Computed values

HSE06 run on m-hafnia, yttrium substituting for hafnium complexed with a copper interstitial defect finished: net spin moment (charge +2) = 0 μB, net spin moment (charge +1) = 1 μB, net spin moment (charge 0) = 0 μB, net spin moment (charge -2) = 0 μB
HSE06 run on wurtzite gallium nitride, oxygen substituting for nitrogen complexed with oxygen substituting for nitrogen finished: net spin moment (charge +2) = 0 μB, net spin moment (charge 0) = 0 μB
HSE06 run on corundum (aluminum oxide), chlorine substituting for oxygen complexed with zirconium substituting for aluminum (remark: another spin is within 0.1 eV) finished: net spin moment (charge 0) = 2 μB
HSE06 run on alpha-quartz SiO2 (P3221), Zr on Si's site next to a vacancy of Si (remark: a lower state of Zr_Si–v_Si(+1) may be missing; Zr_Si–v_Si can rearrange into a lower defect) finished: net spin moment (charge +1) = 1 μB
HSE06 run on cubic indium(III) oxide, zirconium substituting for indium complexed with an oxygen vacancy defect finished: net spin moment (charge +3) = 0 μB, net spin moment (charge +2) = 1 μB, net spin moment (charge +1) = 0 μB
HSE06 run on A-lanthana, hafnium substituting for lanthanum complexed with strontium substituting for lanthanum finished: net spin moment (charge +1) = 1 μB, net spin moment (charge 0) = 0 μB, net spin moment (charge -1) = 1 μB, net spin moment (charge -2) = 0 μB
HSE06 run on h-boron nitride (P63/mmc), beryllium substituting for boron complexed with a nitrogen antisite on the boron site finished: net spin moment (charge +1) = 0 μB, net spin moment (charge 0) = 1 μB, net spin moment (charge -1) = 0 μB
HSE06 run on β-Si3N4 (P63/m), Hf on Si's site next to Si on N's site finished: net spin moment (charge +1) = 0 μB, net spin moment (charge 0) = 1 μB, net spin moment (charge -1) = 0 μB, net spin moment (charge -2) = 1 μB
HSE06 run on cubic yttria (Ia-3), nitrogen substituting for oxygen complexed with silicon substituting for yttrium (remark: N_O–Si_Y(+5) has rearranged away from the named sites; N_O–Si_Y(+5) may not be converged) finished: net spin moment (charge +5) = 1 μB
HSE06 run on 2H-tungsten diselenide, nitrogen substituting for selenium complexed with a hydrogen interstitial defect finished: net spin moment (charge 0) = 0 μB
HSE06 run on rutile germania (P42/mnm), oxygen vacancy defect complexed with a hydrogen interstitial defect (remark: the atom fills the vacancy) finished: net spin moment (charge +1) = 0 μB
HSE06 run on anatase TiO2 (I41/amd), F on O's site next to a vacancy of Ti finished: net spin moment (charge -3) = 0 μB